Formula; Space group; Method; Remark; Electron effective mass [electron masses]
Hg4P6N12O; I-43m, No. 217; SCAN; -; 0.77
β-nickel diarsenate; C2/m, No. 12; r²SCAN+U; -; 0.37
BiRuSbO6; P-31c; r²SCAN; -; 7.80
CsZn2AsH2; Cmcm, No. 63; r²SCAN; -; 0.55
SrBi2Al2O7; R32; r²SCAN; -; 0.90
Ba4SiGeTe4Se4; Pm, No. 6; r²SCAN+rVV10; -; 0.43
Rb2SrPbF6; Fm-3m; r²SCAN; -; 2.80
Sr3CoPtO6; C2/c, No. 15; r²SCAN+U; -; 4.10
Ag2PtI6; P-31m, No. 162; r²SCAN+rVV10; -; 1.80
AgZr(BO3)2; C2/c, No. 15; r²SCAN; -; 6.10
Cu2ZnSnSeS3; P1, No. 1; r²SCAN; -; 0.12
MgNa2SnS4; I-4; GGA-PBEsol; doubtful: it relaxed to a cell whose proportions differ from the given one's by over 8%; 0.33
C13H12AgN3O3; P-1, No. 2; r²SCAN+rVV10; -; 5.40
Sb4O4SeS; Pm, No. 6; r²SCAN+D3(BJ); -; 0.75
C10H4Br4N2; Cc, No. 9; r²SCAN+rVV10; -; 5.60
CaSc2SnO6; R3, No. 146; r²SCAN+D3(BJ); -; 0.59